Computed values

We ran r2SCAN meta-GGA on CrF2SeSn (space group P4/mmm, no. 123) and found that its orbital-resolved DOS at EF for Cr 3d (eV⁻¹ per Cr atom) is 0.47, its orbital-resolved DOS at EF for Sn 5s (eV⁻¹ per Sn atom) is 0.006, its orbital-resolved DOS at EF for Sn 5p (eV⁻¹ per Sn atom) is 0.27, its orbital-resolved DOS at EF for Se 4p (eV⁻¹ per Se atom) is 0.052 and its orbital-resolved DOS at EF for F 2p (eV⁻¹ per F atom) is 0.021.
We ran r2SCAN meta-GGA on AlFeIrTi (space group F-43m, no. 216) and found that its hull distance is 0.0 meV per atom, its cohesive energy of the solid is 5.81 eV atom⁻¹, its crystallographic density Dx is 10.2 g/cc and its heat of formation with spin-orbit effects included is -0.784 eV atom⁻¹.
We ran r2SCAN+U on BGeMnO5 (space group P21/c, no. 14) and found that its enthalpy of formation is -2.04 eV atom⁻¹.
When NiSb2V (space group Pnma, no. 62) is calculated with r2SCAN meta-GGA, the ωp is 2.76 eV, the vF,rms is 3.56 ×10⁵ m/s, the product of electrical resistivity ρ and carrier mean free path λ is 24.6 ×10⁻¹⁶ Ω m², the minimum plasma frequency is 1.29 eV, the plasma frequency along the direction where it is highest is 4.33 eV and the electrical resistivity times electron mean free path (ρ·λ) for transport along the best axis is 10.5 ×10⁻¹⁶ Ω m².
We ran r2SCAN meta-GGA on CoIrMg (space group Imma, no. 74) and found that its net spin moment is 0.00 Bohr magnetons per atom.
We ran r2SCAN+U on CaCrF6 (space group R-3) and found that its bulk elastic modulus is 12 GPa.
We ran r2SCAN+SOC on mobile electrons in M-fergusonite LuNbO4 and found that its Seebeck coefficient at 900 K and a carrier concentration of 1e+18 cm⁻³ is -837 μV/K, its Seebeck coefficient at 900 K and a carrier concentration of 1e+19 cm⁻³ is -638 μV/K, its Seebeck coefficient at 900 K and a carrier concentration of 1e+20 cm⁻³ is -440 μV/K and its Seebeck coefficient at 900 K and a carrier concentration of 1e+21 cm⁻³ is -244 μV/K.
When HfZr2VN4 (space group C2) (no spin) is calculated with HISS, the volume per atom is 11.1 A^3/atom.